First-principles data

Formula & Space group & Case & Method & Remark & Result \\
\hline
rubidium potassium chloride Rb₂KCl₃ & #71 & - & r²SCAN+rVV10 & - & hull distance 8 meV per atom; cohesive energy (E$_{coh}$) 3.36 eV atom⁻¹; density 2.61 g/cc \\
alpha-aluminum oxide & R$\bar{3}$c & defect pair of substitutional C on the O site and substitutional Zr on the Al site & r2SCAN & C_O–Zr_Al(-2) is lower with its parts further apart; C_O–Zr_Al(-2) has rearranged away from the named sites; the host may rearrange around C_O–Zr_Al(-2); C_O–Zr_Al(-3) has rearranged away from the named sites; the host may rearrange around C_O–Zr_Al(-3) & E(3-/2-) - E$_{VBM}$ 7.21 eV \\
amorphous gallium tin zinc oxide (Sn/(Ga+Sn+Zn) = 0.39, Zn/(Ga+Sn+Zn) = 0.22) & - & - & r²SCAN+rVV10 & a learned potential made the glass & density 6.03 g/cc \\
Sc5Ge3 & Fmmm & neutral Ge vacancy (9-fold site), 32-atom cell, Ge-rich & r2SCAN & - & defect formation energy 3.01 eV \\
tetragonal Ag$_{2}$BaGeS$_{4}$(001)/4H silicon carbide (10$\bar{1}$0) heterojunction & - & - & r²SCAN+rVV10 with HSE06 band edges & - & valence band offset E$_{v}$(Ag$_{2}$BaGeS$_{4}$) − E$_{v}$(SiC) 1.42 eV; conduction band offset E$_{c}$(Ag$_{2}$BaGeS$_{4}$) − E$_{c}$(SiC) -0.0945 eV \\
In$_{2}$AgCuS$_{3}$Te & Cm & - & PBEsol+D3(BJ) & - & theoretical E$_{g}$ 0.00 eV \\
CaRhIrP2 & P3221 & - & r2SCAN & - & hull distance 0.0 meV per atom; cohesive energy (E$_{coh}$) 5.36 eV atom⁻¹; density 7.44 g/cc; formation energy with SOC -1.065 eV atom⁻¹ \\
(10$\bar{1}$1)-oriented Ca$_{2}$BaTe$_{3}$ surface & P$\bar{3}$m1 & top layer half a plane of Ba, then Te, from the bulk band edges & r²SCAN+rVV10 & - & surface ionization energy 4.16 eV \\
AlGa$_{3}$Sb$_{4}$ & Amm2 & - & r²SCAN+D3(BJ)-ATM & - & formation energy per atom -0.22 eV atom⁻¹ \\
CaAgNa$_{2}$Br$_{5}$ & Cmc2$_{1}$ & - & HSE06 & - & theoretical direct band gap 4.10 eV; theoretical band-gap energy (incl. SOC) 4.07 eV \\
SnSb$_{4}$O$_{12}$ & I4/mmm & - & r2SCAN & - & static relative permittivity 11.9 \\
Tb3NiGe2 & Pnma & - & r2SCAN & - & mean Bader basin volume V$_{Bader}$ of Tb 19.3 Å³; mean Bader basin volume V$_{Bader}$ of Ni 18.2 Å³; mean Bader basin volume V$_{Bader}$ of Ge 29.2 Å³ \\